crystal; symmetry; theory; remark; result
Pu3TeBr7; P3m1; HSE06; -; computed minimum direct energy gap 2.70 eV
Ca2GeSe3; Immm; HSE06; -; "computed minimum direct energy gap 1.99 eV; computed fundamental gap including spin–orbit effects 1.89 eV"
Rb3DyTa2O8; P-3m1; HSE06; 4f levels left out; "computed minimum direct energy gap 5.96 eV; computed fundamental gap including spin–orbit effects 5.88 eV; computed smallest same-k valence-to-conduction gap with SOC 5.92 eV"
Na4CdP2; R-3m; HSE06; -; "computed minimum direct energy gap 1.58 eV; computed fundamental gap including spin–orbit effects 1.41 eV"
AlGeF5; Immm; HSE06; -; "computed minimum direct energy gap 6.01 eV; computed fundamental gap including spin–orbit effects 5.19 eV"
AgMgInSe3; Cm; r2SCAN+rVV10; -; computed minimum direct energy gap 0.70 eV
Rb2KNpO5; Immm; HSE06; -; "computed minimum direct energy gap 3.13 eV; computed fundamental gap including spin–orbit effects 2.60 eV; computed smallest same-k valence-to-conduction gap with SOC 2.73 eV"
HfH2Po; R3m; HSE06; -; "computed minimum direct energy gap 1.13 eV; computed fundamental gap including spin–orbit effects 0.24 eV; computed smallest same-k valence-to-conduction gap with SOC 0.58 eV"
Ra2PoF2; I4/mmm; HSE06; -; "computed minimum direct energy gap 2.60 eV; computed fundamental gap including spin–orbit effects 1.83 eV; computed smallest same-k valence-to-conduction gap with SOC 1.83 eV"
VSbO4; C2/c; HSE06; -; computed minimum direct energy gap 3.06 eV
PbMgGeCl6; P-31c; r2SCAN+rVV10; -; "computed minimum direct energy gap 3.25 eV; computed fundamental gap including spin–orbit effects 2.47 eV"
CaAs2O6; P-31m; HSE06; -; "computed minimum direct energy gap 6.02 eV; computed fundamental gap including spin–orbit effects 5.71 eV"